Simulation summary

Task: estimate the LDA result for TiPdGe [#62] (ε_biax = -0.5% in the (100) plane).
Answer: near-Fermi-level density of states (DOS, window half-width ≈ 0.4 eV) 0.441 states/eV per atom, strain energy per atom 0.725 meV/atom and half-trace of the in-plane stress tensor (compression negative) -1.543 GPa

Q: What does r2SCAN give for InGa₂N₂As [#44]?
A: The near-Fermi-level density of states (DOS, window half-width ≈ 0.4 eV) is 0.099 states/eV per atom.

Task: estimate the PBEsol result for H substituting for O (next to 1 Cu) in Ca2CuO3 [Immm] (3.7% H).
Answer: near-Fermi-level density of states (DOS, window half-width ≈ 0.4 eV) 0.147 states/eV per atom

Task: estimate the LDA result for ScZrN₂ [#12].
Answer: near-Fermi-level density of states (DOS, window half-width ≈ 0.4 eV) 0.231 states/eV per atom

Task: estimate the HSE12s result for Bi at the Sn position (Bi(Sn)) (4-fold site) in SrPdAuSn₂ [#67] (site fraction 1/12).
Answer: near-Fermi-level density of states (DOS, window half-width ≈ 0.4 eV) 0.369 states/eV per atom

Q: What does LDA give for a neutral vacancy on the Hf sublattice (V(Hf)) in a sheet of HfZrTaSe₆ (periodic cell with 36 atoms)?
A: The near-Fermi-level density of states (DOS, window half-width ≈ 0.4 eV) is 0.201 states/eV per atom.

Q: What does HISS give for a neutral native Sn interstitial (Snᵢ) in Ba₂Mg₄Sn₃Ge [#115] (periodic cell with 30 atoms)?
A: The near-Fermi-level density of states (DOS, window half-width ≈ 0.4 eV) is 0.180 states/eV per atom.

Q: What does optPBE-vdW give for Mn substituting for Co (next to 4 Co and 4 Ir) in IrCo2Ga [F-43m] (1 in 16)?
A: The near-Fermi-level density of states (DOS, window half-width ≈ 0.4 eV) is 0.983 states/eV per atom, the spin polarization near the Fermi level is -49.82 % and the highest spin moment of any atom is 3.084 Bohr magnetons.

Task: estimate the HSE12 result for NbMoWReSe₈ [#25] (ε_biax = -0.75% in the (010) plane).
Answer: near-Fermi-level density of states (DOS, window half-width ≈ 0.4 eV) 0.255 states/eV per atom

Task: estimate the LDA result for Sc₃TeS₂ [#164] (3 GPa).
Answer: near-Fermi-level density of states (DOS, window half-width ≈ 0.4 eV) 0.578 states/eV per atom

Q: What does r2SCAN+SOC give for BaLaZn2In2 [P-3m1]?
A: The near-Fermi-level density of states (DOS, window half-width ≈ 0.4 eV) is 0.421 states/eV per atom.

Task: estimate the r2SCAN result for neutral Nb on the Ru site (Nb(Ru)) in Nb₂MoRu [#123] (periodic cell with 32 atoms).
Answer: near-Fermi-level density of states (DOS, window half-width ≈ 0.4 eV) 0.499 states/eV per atom

Q: What does PBEsol give for BaSrMg₂SiGe [#44]?
A: The near-Fermi-level density of states (DOS, window half-width ≈ 0.4 eV) is 0.162 states/eV per atom, the Voigt–Reuss–Hill shear modulus is 28.02 GPa, the VRH-averaged elastic modulus E is 68.19 GPa, the max. Γ phonon freq. (computed cell) is 283.8 1/cm, the ΔH_mix relative to BaSrMg₂Si₂ (P4mm) and BaSrMg₂Ge₂ (P4mm) is 0.075 meV/atom and the Poisson's ratio (Voigt–Reuss–Hill average) is 0.217.

Task: estimate the r2SCAN+SOC result for Nb5B2As [Fmmm].
Answer: near-Fermi-level density of states (DOS, window half-width ≈ 0.4 eV) 0.275 states/eV per atom

Task: estimate the r2SCAN result for Ni at the Co position (Ni(Co)) (next to 8 Si) in VCo₃Si₅ [#119] (site fraction 1/12).
Answer: near-Fermi-level density of states (DOS, window half-width ≈ 0.4 eV) 0.312 states/eV per atom

Q: What does r2SCAN give for CoPdCu₄Zn₆ [#139]?
A: The near-Fermi-level density of states (DOS, window half-width ≈ 0.4 eV) is 0.331 states/eV per atom.